First-principles data

## PmK3Sb2Te6 (C2/m, No. 12)
r2SCAN+rVV10 results
mean electron effective mass: 0.53 electron masses

## MnGeOTe (P21/m, No. 11)
r2SCAN results
mean Bader basin volume (Mn): 13.2 Å³
mean Bader basin volume (Ge): 15.8 Å³
mean Bader basin volume (O): 13.8 Å³
mean Bader basin volume (Te): 33.9 Å³

## Sc6B8NF (P21/m, No. 11)
r2SCAN results
bulk modulus: 173 GPa

## RhLaBN (P4/nmm, No. 129)
r2SCAN results
volume: 14.1 Å³ per atom

## Cd3ZnTe4 (I-42m), N on Te's site, in the growth that favours it most
r2SCAN+rVV10 with HSE06 band edges results
formation energy with Fermi level at valence band top (charge +1): 3.70 eV
formation energy with Fermi level at valence band top (charge 0): 3.32 eV
formation energy with Fermi level at valence band top (charge -1): 3.38 eV

## YP5O14 (C2/c, No. 15), O_{i}, in the growth that favours it most
r2SCAN with HSE06 band edges results
formation energy with Fermi level at valence band top (charge +2): 1.45 eV
formation energy with Fermi level at valence band top (charge +1): 1.61 eV
formation energy with Fermi level at valence band top (charge 0): 3.49 eV
formation energy with Fermi level at valence band top (charge -1): 6.00 eV
formation energy with Fermi level at valence band top (charge -2): 8.87 eV

## SiC, Hf migration by the interstitial mechanism, 4H, charge 0
r2SCAN results
remark: The lowest form's or the saddle's largest moves, in the smaller cell and then in HSE06, add up to over 0.8 Å, so HSE06's value is less sure; this method missed its lab check
migration barrier (within the (0 0 1) plane): 1.98 eV

## Hf2NbCo2 (Immm)
r2SCAN results
interband ε2 (0.5 eV): 69
interband ε2 (0.75 eV): 52
interband ε2 (1 eV): 48
interband ε2 (1.25 eV): 42
interband ε2 (1.5 eV): 36
interband ε2 (2 eV): 28

## Mg3Si4O12H2 (P-1, No. 2), mobile electrons
r2SCAN with spin–orbit coupling results
highest power factor over relaxation time (300 K): 2.9 ×10¹⁰ W/(m K² s)
highest power factor over relaxation time (600 K): 8.2 ×10¹⁰ W/(m K² s)
highest power factor over relaxation time (900 K): 15 ×10¹⁰ W/(m K² s)

## InLi3Ge (R3m, No. 160)
r2SCAN+rVV10 results
volume: 17.0 Å³ per atom

## Ag5Co2S4Br (Imm2)
PET-OMat-S (machine-learned potential) results
remark: doubtful: it relaxed to a cell whose proportions differ from the given one's by over 8%
volume: 19.2 Å³ per atom

## ordered Fe8In0.5Ga0.5 (C2/m, No. 12)
HSE06 results
theoretical band gap: 0.00 eV

## Nb4InO5F (P4/mmm, No. 123)
G₀W₀@r2SCAN results
narrowing of the bands at the Fermi level by G0W0 from r2SCAN: -2 %
occupied bandwidth by G0W0 from r2SCAN: 8.85 eV
quasiparticle weight Z at the Fermi level by G0W0 from r2SCAN: 0.64

## Ga2AlCrSe6 (C2/c)
r2SCAN results
field gradient Vzz (Ga): 3.88 ×10²¹ V/m²
field gradient's asymmetry (Ga): 0.75
quadrupole coupling size (Ga): 16.1 MHz
highest NQR line (Ga): 8.75 MHz
field gradient Vzz (Al): -1.42 ×10²¹ V/m²
field gradient's asymmetry (Al): 0.08

## LaTa3O9 (C2/m)
r2SCAN results
electrons per atom (filled shells, O 2p): 4.9
band centre from the valence band top (filled shells, O 2p): -2.45 eV

## Ti7WSi5Ge3 (Pm, No. 6), neutral V_{Ge} (next to 2 Ge, 2 Si, 7 Ti and 1 W), 32-atom cell
OFR2 results
density of states within about 0.4 eV of the Fermi level: 0.691 states/eV per atom